DFT results

Calculations on SbCl5 (P21/c) (at 2 GPa) with rVV10 yield an electron band mass of 0.62 mₑ.

Calculations on AlAgMg2Te4 (I-42m) with DFT (LDA) yield an electron band mass of 0.13 mₑ.

With DFT-r2SCAN, we obtain for Sr2P2O7 (C2/m) an electron band mass of 0.52 mₑ.

With r²SCAN+rVV10, we obtain for SnBi4S7 (Cm) an electron band mass of 0.33 mₑ.

Calculations on PdCuLi2O4 (P2/m) with DFT-r2SCAN yield an electron band mass of 0.84 mₑ.

Calculations on ZnPb4S5 (R-3m) with DFT-r2SCAN yield an electron band mass of 0.28 mₑ.

Calculations on ordered In0.5Al0.5Se (P-1) with r²SCAN+rVV10 yield an electron band mass of 0.32 mₑ.

Calculations on GaCd2NaO4 (I-42m) with PBEsol+U yield an electron band mass of 0.19 mₑ.

Calculations on Sr3S2Cl2 (C2/m) with r²SCAN+rVV10 yield an electron band mass of 0.64 mₑ.

Calculations on HgGeF6 (R-3) with DFT-r2SCAN yield an electron band mass of 0.58 mₑ.

Calculations on ordered Mg0.25Hg0.5Zn0.25Te (Pmm2) (uniaxial [001] strain of -2%) with DFT-r2SCAN yield an electron band mass of 0.07 mₑ.

Calculations on tetragonal TiCaO3 (I4/mcm) (uniaxial [110] strain of -1.5%) with DFT-PBEsol (remark: doubtful) yield an electron band mass of 0.76 mₑ.

Calculations on BiCaSbF8 (Cm) with DFT (LDA) (remark: doubtful) yield an electron band mass of 1.59 mₑ.

Calculations on CdYNS (R-3m) with rVV10 yield an electron band mass of 0.18 mₑ.

With DFT-PBEsol, we obtain for ordered PbS0.75Te0.25 (C2/c) (remark: doubtful) an electron band mass of 0.13 mₑ.

With r²SCAN+rVV10, we obtain for OsTlCsCl6 (C2) an electron band mass of 25.00 mₑ.

Calculations on CaOCl (C2/m) with rVV10 (remark: doubtful) yield an electron band mass of 1.32 mₑ.

Calculations on BiCmTe3 (R3m) with r²SCAN+rVV10 yield an electron band mass of 0.90 mₑ.

Calculations on ordered In0.4Al0.6N (C2/m) (biaxial ε∥ = +2%, (001) plane) with GLLB-SC yield an electron band mass of 0.23 mₑ.

With r²SCAN+rVV10, we obtain for C10H9NO2Se (P-1) an electron band mass of 10.00 mₑ.

With r²SCAN+rVV10, we obtain for CsGdSeS (P63mc) an electron band mass of 0.57 mₑ.

With DFT-PBEsol, we obtain for GeC (R3m) an electron band mass of 0.42 mₑ.

With r²SCAN+rVV10, we obtain for RhGd6Cl10 (P-1) an electron band mass of 10.00 mₑ.

With r²SCAN+rVV10, we obtain for C12H12CrO6 (R3) (at p = 1 GPa) (remark: doubtful: the result may have an error that comes from the set-up or the analysis) an electron band mass of 4.38 mₑ.

Calculations on U3ThCs2O12 (R-3m) with DFT-r2SCAN yield an electron band mass of 20.00 mₑ.

Calculations on ordered Sn1.5Ge0.5S3 (P2_1/m) with r²SCAN+rVV10 yield an electron band mass of 1.10 mₑ.